r2SCAN meta-GGA predicts that YNi4Si (space group Cmmm) has a volume of the unit cell (Z = 2) of 159.6 Å³ and a volume per atom of 13.30 Å³.